First-principles data

RbAgZnSe2 [Cmme]
functional: HISS
volume of the unit cell: 572.3 Å³
number of atoms in the cell: 20
volume per atom: 28.62 Å³

Ge3TeSSe4 [P3m1]
functional: r2SCAN+D3(BJ)
volume of the unit cell (Z = 1): 208.7 Å³

hexagonal WAl2C2 [P63/mmc]
functional: HSE06
volume of the unit cell (10 atoms): 115.7 Å³

tetragonal KYNi3As3O [P4/nmm]
functional: r²SCAN
volume of the unit cell (Z = 2): 323.5 Å³
volume per atom: 17.97 Å³